Ca4 O9 Ta2 [#165] (at 300 K) was studied in r2SCAN meta-GGA, where its phonon frequency below which 50% of the heat is carried for a grain size of 100 nm equals 68 1/cm and its phonon frequency below which 90% of the heat is carried for a grain size of 100 nm equals 213 1/cm.
Within r2SCAN meta-GGA, Sr2Pt4CuAs3 [P-4m2] is found to have an absorptive part ε2 of the interband dielectric function averaged from 800 to 2500 nm of 18.
Within r2SCAN meta-GGA, Li6 N4 Os1 [#137] is found to have a Pugh's ratio B/G of 1.33, a longitudinal elastic wave velocity (vl) of 6.28 km s⁻¹, a transverse elastic wave velocity vt of 3.85 km s⁻¹, a mean sound velocity vm of 4.25 km s⁻¹, a Debye temp. of 593 K and a κL,min of 1.7 W/(m·K).
Mg2Cu2Ga3 [C2/m] was studied in r2SCAN meta-GGA, where its PDOS(EF) of copper 3d orbitals per eV per atom of Cu equals 0.071, its PDOS(EF) of gallium 4s orbitals per eV per atom of Ga equals 0.064 and its PDOS(EF) of gallium 4p orbitals per eV per atom of Ga equals 0.30.
Cs1 Mo1 O4 Rb1 [#11] was studied in r2SCAN meta-GGA, where its n(O 2p) per atom summed over filled states equals 4.9 and its oxygen 2p band centre (filled states only, valence band top at zero) equals -1.22 eV.
Within r2SCAN+rVV10, Br6 Ca1 In2 Sn1 [#146] is found to have an effective mass of electrons in the (001) plane of 1.9 mₑ and an electron m* (∥ c) of 0.82 mₑ.
Eu1 Ni1 O1 Se1 [#129] was studied in r2SCAN meta-GGA, where its europium site moment equals 6.17 μB, its nickel site moment equals -1.07 μB, its oxygen site moment equals -0.11 μB and its selenium site moment equals -0.19 μB.
Cd1 Pb3 Sn1 Te5 [#160] (+1.6% biaxial strain in the (0001) plane, other dimensions held) was studied in HSE06 hybrid DFT, where its theoretical electronic band gap equals 0.9 eV.
Within r2SCAN meta-GGA, In2 Pd8 Se1 [#123] is found to have a CIELAB lightness L* of 84, an a* (CIELAB colour) of 0.00, a CIE b* of 5 and a C* value in CIELAB color space of 5.
Electrons in Cl5 Cs1 Sn2 [#140] was studied in r2SCAN + SOC, where its peak thermoelectric power factor per relaxation time at 300 K equals 19 ×10¹⁰ W/(m K² s), its peak thermoelectric power factor per relaxation time at 600 K equals 36 ×10¹⁰ W/(m K² s) and its peak thermoelectric power factor per relaxation time at 900 K equals 52 ×10¹⁰ W/(m K² s).
Ce_Sr in In1 O6 Rh1 Sr3 [#167] (in the growth that favours it most) was studied in r2SCAN with HSE06 band edges (remark: further charges may be stable), where its defect formation energy ΔHD,q (q = +2, EF = EV) equals -1.22 eV, its defect formation energy ΔHD,q (q = +1, EF = EV) equals 0.10 eV and its defect formation energy ΔHD,q (q = 0, EF = EV) equals 2.90 eV.
Within r2SCAN meta-GGA, Co1 P1 Rh1 [#129] is found to have a PDOS(EF) of cobalt 3d orbitals per eV per atom of Co of 0.91, a PDOS(EF) of rhodium 4d orbitals per eV per atom of Rh of 0.57 and a PDOS(EF) of phosphorus 3p orbitals per eV per atom of P of 0.11.